Calculated properties

DFT (PBE) predicts that stishovite (SiO2) (space group P42/mnm) has a unit-cell volume (6 atoms) of 48.40 Å³.